Calculated properties

HSE06 + spin-orbit coupling predicts that free holes in monoclinic In$_2$Ag$_2$SiSe$_6$ (#9) has a highest power factor over relaxation time (with a coefficient of at least 100 microvolt per K, 300 K) of 7.4 ×10¹⁰ W/(m K² s).
r2SCAN + spin-orbit coupling predicts that electrons in the conduction band of pentahydroborite (CaB$_2$O(OH)$_6$·2H$_2$O) has a highest power factor over relaxation time (300 K) of 3.1 ×10¹⁰ W/(m K² s), a highest power factor over relaxation time (600 K) of 8.5 ×10¹⁰ W/(m K² s) and a highest power factor over relaxation time (900 K) of 15 ×10¹⁰ W/(m K² s).